Computed values

lithium monophosphide (No. 14) was studied in r²SCAN, where its averaged LO-phonon energy E_LO equals 40 meV.
Within HSE, CaAgSeF (No. 129) is found to have a calculated smallest valence-to-conduction band separation at the same k-point of 2.11 eV.
Sr₂Rh₅B₄(0 1 0) (No. 69) was studied in r²SCAN, where its γ_surf equals 1.38 J/m2.
Pd₂Si(101̄0) [P6̄2m] deposited on Ag₂GeS₃(100) [Cmc2₁] was studied in r2SCAN+rVV10 (remark: this method failed a lab check: work of separation), where its ideal work of separation (W_sep) equals 1.11 J/m2.
CsYMnTe₃ (No. 63) was studied in r2SCAN+rVV10, where its Mn-site μ_spin magnitude (incl. SOC) equals 4.26 μB.
Within r²SCAN, La₂MgZn₃In₄ (No. 115) is found to have an absolute value of the nuclear quadrupole coupling constant of magnesium of 4.92 MHz and a highest nuclear quadrupole resonance frequency of magnesium of 1.48 MHz.
Ag2CdSiS4 (Pmn21) (+2.4% shear strain between [010] and [100]) was studied in GGA-PBEsol, where its lowest optical-branch frequency at the BZ center (negative for an imaginary mode) equals 33.18 cm^-1.
Within r2SCAN with spin–orbit coupling, Mn₂Co₃Zn (No. 65) is found to have a net spin magnetization of 1.78 T.
Within HSE, β-calcium chromite(1 0 1) (O termination above O and Cr, from the bulk band edges) is found to have a VBM depth below vacuum of 6.81 eV.
Within r²SCAN, Mn₂Ga₂Si (No. 164) is found to have a shortest Mn–Si bond length of 2.41 Å and a shortest Mn–Ga bond length of 2.51 Å.
PbLiSeF (P4/nmm) was studied in PET-MAD-S 1.6 (machine-learned potential), where its C44 equals 15.99 GPa, its ν_VRH equals 0.318, its longitudinal sound speed in the polycrystalline material equals 3.343 km s⁻¹, its transverse elastic wave velocity in the polycrystal equals 1.726 km s⁻¹ and its Θ_D (elastic) equals 214.7 K.
Within r2SCAN with HSE06 band edges, substitutional chromium on the indium site (CrIn) in indium tellurate (No. 150) (Wyckoff 3f, x = 0.71, y = 0, z = 0.5, most favourable chemical potentials for this defect) (remark: further charges may be stable) is found to have a defect formation energy at the valence band maximum (q = +2) of -2.62 eV, a defect formation energy at the valence band maximum (q = +1) of -1.65 eV and a defect formation energy at the valence band maximum (q = 0) of 0.10 eV.
4H-gallium monoarsenide(101̄0) (No. 186) was studied in r²SCAN, where its γ_surf equals 0.80 J/m2. When GaAs (F-43m) is measured, the surface energy is 0.76 J/m² (single crystal, (110) face, double cantilever beam).
Ba2Bi2O2S3 (C2/m) was studied in r²SCAN, where its volume per atom equals 25.0 Å³/atom.
Within PET-OMat-S (machine-learned potential), CoNiCuAl₂ (No. 156) is found to have a volume per atom of 13.3 Å³/atom.
PtCu₃ (No. 221) was studied in r²SCAN, where its dν/dP of the highest-wavenumber mode equals 3.1 cm-1/GPa, its −d ln ω_max/d ln V equals 2.50, its minimum of −∂ln ω_i/∂ln V over modes with ω_i ≥ 50 cm-1 equals 1.9 and its bulk modulus of elasticity equals 190 GPa.
Within AM05, Zr₅TiO₆ (No. 174) is found to have a volume per atom of 12.2 Å³/atom.
Within HSE06+D3, Hf₃SSe₅ (No. 157) is found to have a calculated density of 7.077 g cm⁻³, a ⟨d_NN⟩ of 2.601 Å, a length of lattice vector a of 6.432 Å, a unit cell dimension c of 6.303 Å and an average distance d_avg from Hf to the 6 nearest atoms of 2.638 Å.
The oxygen vacancy (Vac_{O}) in LiVO₂(TeO₃) (No. 19) (4a (0.18, 0.68, 0.08)) was studied in r2SCAN with HSE06 band edges (remark: further charges may be stable), where its double donor level (+/2+) above E_v equals 2.27 eV, its double donor level (+/2+) below E_c equals 1.75 eV, its donor level (0/+) above E_v equals 3.48 eV and its donor level (0/+) below E_c equals 0.54 eV.
La2Cu2Sn (Immm) was studied in r²SCAN, where its volume per atom equals 23.8 Å³/atom.
Within HSE, Hf on Al's site next to Si on Al's site in alpha-Al2O3 (R-3c) is found to have a metastable double donor level (+/2+) above E_v of 6.11 eV, a metastable double donor level (+/2+) below E_c of 2.00 eV, a metastable donor level (0/+) above E_v of 4.82 eV, a metastable donor level (0/+) below E_c of 3.28 eV, a metastable acceptor level (−/0) above E_v of 7.78 eV and a metastable acceptor level (−/0) below E_c of 0.33 eV.
Within r2SCAN+rVV10, GeIrS₃ (No. 11) (remark: metallic, and in good metals electrons carry most of the heat) is found to have a Pugh's ratio B/G of 1.80, a longitudinal sound velocity of 3.71 km s⁻¹, a transverse elastic wave velocity v_t of 2.10 km s⁻¹, an average sound velocity of 2.33 km s⁻¹, a Debye characteristic temperature of 262 K and a minimum lattice contribution to the thermal conductivity of 0.62 W/(m·K).
Ga(NO₂)(NO₃)₄ (No. 5) was studied in DD-RSH-CAM with spin-orbit coupling, where its calculated DD-RSH-CAM minimum direct gap minus fundamental gap equals 0.00 eV.
Within r2SCAN+rVV10, (H₃O)₂C₂O₂N₈ (No. 12) is found to have an electric field gradient V_zz at C of 1.36 ×10²¹ V/m² and a quadrupole asymmetry parameter for carbon of 0.16.
Within r²SCAN, CoPt5Bi (P4/mmm) is found to have an electric field gradient V_zz at Co of -3.32 ×10²¹ V/m², a quadrupole asymmetry parameter for cobalt of 0.00, an absolute value of the nuclear quadrupole coupling constant of cobalt of 33.7 MHz, a highest nuclear quadrupole resonance frequency of cobalt of 7.21 MHz, an electric field gradient V_zz at Bi of -14.7 ×10²¹ V/m² and a quadrupole asymmetry parameter for bismuth of 0.00.
strontium iodate (No. 2) was studied in r²SCAN, where its mean Sr Bader volume equals 16.7 Å^3, its mean I Bader volume equals 17.1 Å^3 and its mean O Bader volume equals 15.7 Å^3.
Within r2SCAN+rVV10, Ag₂SiS₃(001) [P2₁/c] deposited on CaBr₂(010) [Pnnm] is found to have an ideal work of separation (W_sep) of 0.20 J/m2, a smallest cross-interface atomic separation of 2.81 Å and a potential step due to the interface dipole of 0.00 eV.
Sc3ZrSn2 (P-4m2) was studied in DFT-LDA, where its enthalpy of formation equals -0.63 eV per atom.
Within r2SCAN+U, Cr₂AsO₆ (No. 136) is found to have a magnetic moment of 0.56 μB/atom.
BaCaAuN (No. 63) was studied in r²SCAN, where its elastic modulus c44 equals 30.0 GPa, its elastic modulus c55 equals 37.5 GPa and its elastic modulus c66 equals 23.6 GPa.
Within r2SCAN shifted to the HSE06 gap, Ra₂NbF₈ (No. 8) is found to have a long-wavelength limit of the optical refractive index n_∞ of 1.59, an ion-clamped dielectric constant of 2.53, a real refractive index (589 nm) of 1.60, a long-wavelength refractive-index anisotropy of 0.014, a birefringence (λ = 589 nm) of 0.016 and an optical absorption edge at 1 μm⁻¹ (direct transitions only) of 3.76 eV.
Within r2SCAN with HSE06 band edges, Zn on Cu's site in CuMgVO4 (Cmcm) (in the growth that favours it most) (remark: further charges may be stable) is found to have an energy of defect formation with the Fermi level at the gap centre of 0.79 eV.